Computed values

formula  space group  case  method  average κL at 300 K (HSE06, BTE) [W/m·K]  smallest principal value of the HSE06 BTE lattice thermal conductivity tensor at 300 K [W/m·K]  max/min LTC anisotropy at 300 K (DFT-HSE06 + BTE)  phonon ⟨Γ/ω⟩ at 300 K (HSE06, BTE) [%]  ratio of coherences' conductivity κC to total lattice thermal conductivity at 300 K (Boltzmann equation, HSE06) [%]
SSeW  P-6m2  temperature: 300  Boltzmann equation in the hybrid HSE06+D3  78.30  3.96  29.19  0.15  0.03